DFT results

[r2SCAN meta-GGA] CF2Gd2 in P-3m1: average Gd vibrational frequency ωav = 126 cm-1, average C vibrational frequency ωav = 414 cm-1, average F vibrational frequency ωav = 269 cm-1
[r2SCAN meta-GGA] B2Mo3 in P4/mbm: average Mo vibrational frequency ωav = 201 cm-1, average B vibrational frequency ωav = 524 cm-1
[r²SCAN+rVV10] CsAu3S2 in P-3m1: average Cs vibrational frequency ωav = 51 cm-1, average Au vibrational frequency ωav = 72 cm-1, average S vibrational frequency ωav = 281 cm-1
[r2SCAN meta-GGA] Na3NpO4(OH)2·2H2O in P21/c: average Na vibrational frequency ωav = 171 cm-1, average Np vibrational frequency ωav = 163 cm-1, average O vibrational frequency ωav = 377 cm-1, average H vibrational frequency ωav = 1678 cm-1
[r2SCAN meta-GGA] AgCu2PS4 in I-42m: average Ag vibrational frequency ωav = 71 cm-1, average Cu vibrational frequency ωav = 110 cm-1, average P vibrational frequency ωav = 373 cm-1, average S vibrational frequency ωav = 268 cm-1
[r²SCAN+rVV10] chalcopyrite cadmium tin arsenide in I-42d: average phonon frequency = 142 cm-1, equivalent Debye temperature for the first phonon frequency moment = 273 K, largest frequency gap in the phonon band structure = 12 cm-1, zero-point energy (ZPE) = 26.5 meV atom⁻¹, constant-volume specific heat (Cv, 298 K) = 0.249 kJ/(kg K) [experiment: Debye temperature 223 K (from elastic constants)]
[r²SCAN+rVV10] Ca(H2PO2)2 in C2/c: average Ca vibrational frequency ωav = 229 cm-1, average H vibrational frequency ωav = 1391 cm-1, average P vibrational frequency ωav = 493 cm-1, average O vibrational frequency ωav = 447 cm-1
[r2SCAN meta-GGA] enargite-type Cu3S4Sb: average Cu vibrational frequency ωav = 117 cm-1, average Sb vibrational frequency ωav = 140 cm-1, average S vibrational frequency ωav = 249 cm-1
[r²SCAN+rVV10] Ba2BiMnS5 in Cmc21: average phonon frequency = 155 cm-1, equivalent Debye temperature for the first phonon frequency moment = 297 K, largest frequency gap in the phonon band structure = 58 cm-1, zero-point energy (ZPE) = 28.8 meV atom⁻¹, constant-volume specific heat (Cv, 298 K) = 0.303 kJ/(kg K)
[r2SCAN meta-GGA] Ca2NbO6Pd in P21/m: average Ca vibrational frequency ωav = 209 cm-1, average Pd vibrational frequency ωav = 207 cm-1, average Nb vibrational frequency ωav = 246 cm-1, average O vibrational frequency ωav = 405 cm-1
[r2SCAN meta-GGA] CuIn3P2S2 in P-4m2: average Cu vibrational frequency ωav = 98 cm-1, average In vibrational frequency ωav = 122 cm-1, average P vibrational frequency ωav = 297 cm-1, average S vibrational frequency ωav = 251 cm-1
[r2SCAN meta-GGA] Al2BaZn2 in I4/mmm: average Ba vibrational frequency ωav = 94 cm-1, average Zn vibrational frequency ωav = 122 cm-1, average Al vibrational frequency ωav = 199 cm-1
[r²SCAN+U] kosmochlor (CrNaO6Si2): average Na vibrational frequency ωav = 206 cm-1, average Cr vibrational frequency ωav = 322 cm-1, average Si vibrational frequency ωav = 592 cm-1, average O vibrational frequency ωav = 525 cm-1
[r2SCAN meta-GGA] scheelite-type potassium pertechnetate in I41/a: average K vibrational frequency ωav = 121 cm-1, average Tc vibrational frequency ωav = 290 cm-1, average O vibrational frequency ωav = 431 cm-1
[r²SCAN+U] CaZnCo2F8 in Cmmm: average Ca vibrational frequency ωav = 246 cm-1, average Zn vibrational frequency ωav = 185 cm-1, average Co vibrational frequency ωav = 214 cm-1, average F vibrational frequency ωav = 277 cm-1
[r2SCAN meta-GGA] BaBiO6Ru in P312: average Ba vibrational frequency ωav = 87 cm-1, average Bi vibrational frequency ωav = 143 cm-1, average Ru vibrational frequency ωav = 255 cm-1, average O vibrational frequency ωav = 405 cm-1
[r²SCAN+U] MoNb2O6 in P2/c: average Nb vibrational frequency ωav = 229 cm-1, average Mo vibrational frequency ωav = 211 cm-1, average O vibrational frequency ωav = 439 cm-1
[r2SCAN meta-GGA] Ag2CuS4Ta in Pmn21: average Ag vibrational frequency ωav = 67 cm-1, average Cu vibrational frequency ωav = 111 cm-1, average Ta vibrational frequency ωav = 139 cm-1, average S vibrational frequency ωav = 260 cm-1
[r2SCAN meta-GGA] AlO6PtSr2 in P-1: average Sr vibrational frequency ωav = 135 cm-1, average Pt vibrational frequency ωav = 211 cm-1, average Al vibrational frequency ωav = 356 cm-1, average O vibrational frequency ωav = 407 cm-1
[r2SCAN meta-GGA] Ba4Ga2O7 in P21/c: average Ba vibrational frequency ωav = 98 cm-1, average Ga vibrational frequency ωav = 249 cm-1, average O vibrational frequency ωav = 349 cm-1
[r2SCAN meta-GGA] Rh2Si2Y in I4/mmm: average Y vibrational frequency ωav = 137 cm-1, average Rh vibrational frequency ωav = 183 cm-1, average Si vibrational frequency ωav = 330 cm-1
[r2SCAN meta-GGA] Ba3SrRu2O9 in P-3m1: average Ba vibrational frequency ωav = 91 cm-1, average Sr vibrational frequency ωav = 183 cm-1, average Ru vibrational frequency ωav = 260 cm-1, average O vibrational frequency ωav = 377 cm-1
[r2SCAN meta-GGA] FeGeRuTi in F-43m: average Ti vibrational frequency ωav = 269 cm-1, average Fe vibrational frequency ωav = 232 cm-1, average Ru vibrational frequency ωav = 205 cm-1, average Ge vibrational frequency ωav = 200 cm-1
[r²SCAN+rVV10] Bi2Se4Sn in R-3m: average Bi vibrational frequency ωav = 72 cm-1, average Sn vibrational frequency ωav = 79 cm-1, average Se vibrational frequency ωav = 117 cm-1
[r²SCAN+rVV10] AsAuBa in P63/mmc: average Ba vibrational frequency ωav = 87 cm-1, average Au vibrational frequency ωav = 70 cm-1, average As vibrational frequency ωav = 139 cm-1
[r²SCAN+rVV10] BaCaZnSb2 in Cmc21: average Ba vibrational frequency ωav = 78 cm-1, average Ca vibrational frequency ωav = 171 cm-1, average Zn vibrational frequency ωav = 117 cm-1, average Sb vibrational frequency ωav = 105 cm-1
[r²SCAN+rVV10] NiAu2(NH3)2(CN)4 in C2/c: average Ni vibrational frequency ωav = 207 cm-1, average Au vibrational frequency ωav = 84 cm-1, average C vibrational frequency ωav = 699 cm-1, average N vibrational frequency ωav = 570 cm-1, average H vibrational frequency ωav = 1706 cm-1
[r²SCAN+U] CrCuO6Sb in P42nm: average phonon frequency = 395 cm-1, equivalent Debye temperature for the first phonon frequency moment = 758 K, largest frequency gap in the phonon band structure = 6 cm-1, zero-point energy (ZPE) = 73.5 meV atom⁻¹, constant-volume specific heat (Cv, 298 K) = 0.493 kJ/(kg K)
[r2SCAN meta-GGA] Ca5P6Sn2 in Pbam: average Ca vibrational frequency ωav = 163 cm-1, average Sn vibrational frequency ωav = 137 cm-1, average P vibrational frequency ωav = 231 cm-1
[r2SCAN meta-GGA] Ca2PtAlO6 in P21/c: average Ca vibrational frequency ωav = 216 cm-1, average Pt vibrational frequency ωav = 207 cm-1, average Al vibrational frequency ωav = 364 cm-1, average O vibrational frequency ωav = 438 cm-1
[r2SCAN meta-GGA] InO7SbY2 in Imma: average Y vibrational frequency ωav = 162 cm-1, average In vibrational frequency ωav = 184 cm-1, average Sb vibrational frequency ωav = 252 cm-1, average O vibrational frequency ωav = 435 cm-1
[r2SCAN meta-GGA] Ba4CaCu3O9 in Pm-3n: average phonon frequency = 254 cm-1, equivalent Debye temperature for the first phonon frequency moment = 488 K, largest frequency gap in the phonon band structure = 236 cm-1, zero-point energy (ZPE) = 47.3 meV atom⁻¹, constant-volume specific heat (Cv, 298 K) = 0.395 kJ/(kg K)